r2SCAN meta-GGA predicts that BeTe (F4̄3m) (carriers: holes, per-atom: 0.1) has a r2SCAN-calculated critical temperature for superconductivity at a hole doping level of 0.1 per atom of 1.0 K, a r2SCAN-based critical temperature for superconductivity in anisotropic theory under p-type doping of 0.1 holes per atom of 0.9 K, a r2SCAN λep at a hole doping of 0.1 h⁺/atom of 0.41 and an ω_log (r2SCAN, 0.1 holes/atom) of 23.2 meV.